First-principles data

WMoSe3S in P-6m2
functional: r2SCAN+rVV10 and r2SCAN
hole polaron coupling constant (Froehlich alpha): 0.023
Eb (hole polaron): 0.82 meV
hole effective mass including the polaron correction: 0.82 m₀

TiFe2Pd8 in C2/m
functional: r2SCAN + spin-orbit coupling
orbital magnetic moment of titanium with spins along the b axis: -0.005 μ_B

tetragonal Cu2ZnO4 in I41/a, No. 88
functional: DFT (r2SCAN)
Cu-projected mean phonon frequency: 277 cm⁻¹
Zn-projected mean phonon frequency: 167 cm⁻¹
O-projected mean phonon frequency: 449 cm⁻¹

orthorhombic PdAgGa2 in Pmc21, No. 26
functional: DFT (r2SCAN)
enthalpy of formation: -0.3 eV per atom